First-principles data

B3PW91 run on PbSi5 (#12), +2.4% biaxial strain parallel to (001) finished: theoretical minimum direct band gap = 1.101 eV
r2SCAN+rVV10 with HSE06 band edges run on Fm-3m CaF2(110) on R-3m Sr3V2O8(01-12) finished: VBO (CaF2 relative to Sr3V2O8) = -2.46 eV, CBO (CaF2 relative to Sr3V2O8) = 1.80 eV